Cs2YbI2Br2 (I4/mmm) by r²SCAN+rVV10 => cell volume (14 atoms) 653.1 Å³